Calculations on Zr3Se2Te4 (P-3m1) (-2.25% biaxial strain in the (0001) plane) with r2SCAN+D3(BJ) yield a DOS within ~0.2 eV of EF of 0.259 states/eV per atom and an average in-plane normal stress (+ tensile, − compressive) of -2.128 GPa.

With DD-RSH-CAM, we obtain for Sn on Ca's site in CaSn(BO3)2 (R-3) (remark: further charges may be stable) a (0/2+) thermodynamic transition level above the valence band edge of 4.17 eV and a (0/2+) thermodynamic transition level below the conduction band edge of 3.82 eV.

With DFT-r2SCAN, we obtain for Sb3O4Cl (P2/c) (at 300 K) a κL along a in a single 100 nm grain of 0.79 W/mK, a grain-interior phonon thermal conductivity parallel to b at 100 nm grain size of 0.73 W/mK and a c-axis lattice thermal conductivity of a single 100 nm grain of 1.8 W/mK.

With MACE-MPA-0 (machine-learned potential), we obtain for Al3InS6 (No. 146) a heat of formation of -0.9 eV atom⁻¹.

With r2SCAN+rVV10, we obtain for CrB(010) on ZnCl2(010) (remark: this method failed a lab check: work of separation) an interface separation energy of 1.37 J/m2.

Calculations on Y2Pt5Si2 (No. 123) with DFT-HSE06 yield a Voigt–Reuss–Hill shear modulus of 63.86 GPa, an E_VRH of 169.9 GPa, a C11 of 225.2 GPa, a C12 of 111.9 GPa, a C13 of 144.2 GPa and a C33 of 272.3 GPa.

Calculations on Zn4P6N12S (No. 217) with DFT-HSE06 yield a calculated VBM–CBM gap of 5.8 eV.

With r2SCAN+rVV10 with HSE06 band edges, we obtain for antisite Sb on the In sublattice in Ba2InSbSe5 (No. 36) (remark: further charges may be stable; By its imaginary polar vibration the perfect crystal would distort at 0 K, and these numbers are for the undistorted form) a ZPL energy for electron capture by the +1 charge state of 1.02 eV, a Franck–Condon relaxation energy on electron trapping by the +1 charge state of 0.38 eV, a mean phonon energy of the q → q − 1 electron-capture transition with q = +1 of 21 meV, a lower limit of the Huang-Rhys parameter for electron capture at q = +1 of 18.1, a classical energy barrier to non-radiative electron capture by the defect in charge state +1 of 0.28 eV and a free-to-bound emission peak (radiative electron capture, initial q = +1) of 0.65 eV.

With DFT-r2SCAN, we obtain for Er3CrS6 (No. 58) (at 300 K) a κL along a in a single 100 nm grain of 1.0 W/mK, a grain-interior phonon thermal conductivity parallel to b at 100 nm grain size of 1.1 W/mK and a c-axis lattice thermal conductivity of a single 100 nm grain of 3.7 W/mK.

Calculations on sillenite bismuth silicon oxide with BLYP yield an isotropic shear modulus of 14.3 GPa, a tensile modulus (isotropic) of 38.1 GPa, an isotropic Poisson's ratio of 0.332, a C11 of 77.8 GPa, a C12 of 17.8 GPa and a C13 of 17.8 GPa. As measured, Bi12SiO20 (I23) has a shear modulus of 33 GPa, a Young's modulus of 84 GPa, a Poisson's ratio of 0.28, a C11 of 129 GPa (sillenite) and a C12 of 29.7 GPa (cubic, single crystal, 298 K).

With DFT-r2SCAN, we obtain for VWCu2 (No. 65) a DOS within ~0.2 eV of EF of 1.068 states/eV per atom, a mean magnitude of the group velocity on the Fermi surface of 3.216 10⁵ m/s, a direction-averaged Drude plasma frequency of 5.973 eV and a product of resistivity and electron mean free path, averaged over directions of 6.037 10⁻¹⁶ Ω m².

Calculations on Na3BiMg2O6 (C2/m) with DFT-r2SCAN yield a hole band mass in a direction inclined at 7° to [001] of 3.7 m_e, an effective hole mass along a direction tilted 7° from the normal to the b–c plane of 5.3 m_e and a hole effective mass along b of 6.5 m_e.